Computed values

SrLiP [P63/mmc] | PET-OMAD-S (machine-learned potential) | standard entropy at 298.15 K 89.25 J/(mol K)
InBP2 [R3m, #160] | PET-OMAD-S (machine-learned potential) | standard entropy at 298.15 K 90.28 J/(mol K)
LuHf2B6 [R-3m] | PBEsol | average linear CTE at 300 K 5.046 ×10⁻⁶ K⁻¹ | Grüneisen constant γ at 300 K 1.330 | Cp at 300 K 149.13 J/(mol K) | standard entropy at 298.15 K 130.59 J/(mol K)
delafossite copper(I) gallium oxide (CuGaO2), at p = 10 GPa | PBEsol | lowest ω_opt(Γ) (< 0 if imaginary) 126.8 cm-1 | average linear CTE at 300 K 5.081 ×10⁻⁶ K⁻¹ | in-plane (⊥ c) coefficient of linear thermal expansion at 300 K 7.425 ×10⁻⁶ K⁻¹ | CTE ∥ c at 300 K 0.393 ×10⁻⁶ K⁻¹ | Grüneisen constant γ at 300 K 1.000 | Cp at 300 K 75.52 J/(mol K)
Ru3FeNb4Sb4 [P-43m, #215] | PBEsol | average linear CTE at 300 K 6.054 ×10⁻⁶ K⁻¹ | Grüneisen constant γ at 300 K 1.626 | Cp at 300 K 280.6 J/(mol K) | standard entropy at 298.15 K 357.5 J/(mol K)
TcScCaH6 [F-43m, #216], element: Sc | PBEsol, harmonic | ω_upper/ω_lower for the first phonon band gap (PBEsol, 1 if none) 1.24 | E_ZPE from PBEsol phonons 136.3 meV/atom | PBEsol vibrational entropy S_vib at 298 K 112.5 J/(mol K) | vibrational heat capacity at 298 K from PBEsol harmonic phonon calculations 117.0 J/(mol K) | average Sc vibrational frequency (PBEsol) 181 cm-1 | PBEsol rms displacement of Sc along one axis at 298 K 0.086 Å
MgBaS2 [Cmc2_1, #36] | a learned potential, harmonic, on a structure that the potential relaxed and DFT didn't | upper-to-lower edge frequency ratio of the lowest phonon band gap (machine-learning potential, 1 if no gap) 1 | zero-point energy from a machine-learned potential 36.2 meV/atom | harmonic lattice entropy at 298 K from ML force field phonons 128.0 J/(mol K)
AlCaSi [I4_1md, #109], temperature: 300 | self-consistent phonons (a learned potential corrected by PBEsol, on DFT's structure as the potential relaxed it when warm) | vibrational entropy at 300 K by SCPH in a potential corrected to PBEsol 85.2 J/(mol K) | dynamical stabilization temperature (SCPH, PBEsol-corrected potential) 0.0 K
Na4BrCl3 [Pm-3m, #221] | PBEsol | average linear CTE at 300 K 38.50 ×10⁻⁶ K⁻¹ | Grüneisen constant γ at 300 K 1.677 | Cp at 300 K 203.28 J/(mol K) | standard entropy at 298.15 K 303.12 J/(mol K)
KRbH2 [P4/mmm, #123] | PET-OMAD-S (machine-learned potential) (remark: doubtful) | average linear CTE at 300 K 49.83 ×10⁻⁶ K⁻¹ | Grüneisen constant γ at 300 K 1.566 | Cp at 300 K 82.08 J/(mol K) | standard entropy at 298.15 K 118.84 J/(mol K)
Be2SiON2 [Cmc2_1, #36] | r2SCAN, harmonic, at constant volume | harmonic phonon specific heat Cph at 298 K using the r2SCAN functional 76.2 J/(mol K)
Ta2ZrH3 [R-3m, #166], element: H | a learned potential, harmonic, on a structure that the potential relaxed and DFT didn't | upper-to-lower edge frequency ratio of the lowest phonon band gap (machine-learning potential, 1 if no gap) 4.84 | zero-point energy from a machine-learned potential 137.1 meV/atom | harmonic lattice entropy at 298 K from ML force field phonons 111.0 J/(mol K) | H phonon band center (MLIP) 1332 cm-1 | MLIP-predicted per-axis RMS thermal displacement of H atoms at 298 K 0.125 Å